When Zr2BN (Cmcm) is calculated with r²SCAN, the r2SCAN square-wire resistivity ρ (w = 8 nm, T = 300 K, any SOC correction included) is 41.4 micro-ohm cm, the r2SCAN Drude scattering time τ of electrons at 300 K, including any SOC correction is 10.7 fs, the r2SCAN Ziman electron-phonon resistivity at 77 K, SOC-corrected where applicable is 2.76 micro-ohm cm, the r²SCAN intraband plasma frequency with spin-orbit coupling correction, if any is 3.79 eV, the temperature coefficient of the phonon-limited resistivity at 300 K (r2SCAN, with any spin-orbit correction) is 0.440 % per K and the electrical resistivity anisotropy ratio (max/min) is 1.46.